A (110) film of SrCd2 (about 11 Å thick) was studied in r2SCAN, where its density of states within about 0.2 eV of the Fermi energy equals 0.684 states/eV per atom. A two-dimensional structure of PdNb₂Te₆ was studied in r2SCAN+rVV10, where its density of states within about 0.2 eV of the Fermi energy equals 0.252 states/eV per atom. Within HISS+SOC, TiPtGe (P2₁/m, monoclinic) (lattice fixed to that of VPtGe) is found to have a density of states within about 0.2 eV of the Fermi energy of 0.373 states/eV per atom. Nb₃W₂Mo₃ (P1̄, triclinic) was studied in HSE06, where its density of states within about 0.2 eV of the Fermi energy equals 0.396 states/eV per atom. Within r2SCAN, the (112̄0) surface of FePtPdNi (R3m, rhombohedral) (film 5.3 angstroms in thickness) is found to have a density of states within about 0.2 eV of the Fermi energy of 0.776 states/eV per atom, a spin polarisation in the vicinity of the Fermi level of -66.56 % and a largest local spin magnetic moment μ_spin of 3.351 μB. Within optB88-vdW, RuRhZnSn (F4̄3m, cubic) is found to have a density of states within about 0.2 eV of the Fermi energy of 0.325 states/eV per atom and a mean Fermi speed of 7.057 10⁵ m/s. Within optB86b-vdW, LiIrBi₂O₆ (R3, rhombohedral) (biaxially strained by -3.6% in the (112̄0) plane, cell otherwise fixed) is found to have a density of states within about 0.2 eV of the Fermi energy of 0.491 states/eV per atom. InAu₂Sb (Pm, monoclinic) (under uniaxial strain of -1.5% in the [010] direction) was studied in vdW-DF3-opt1, where its density of states within about 0.2 eV of the Fermi energy equals 0.400 states/eV per atom and its mean Fermi speed equals 8.923 10⁵ m/s.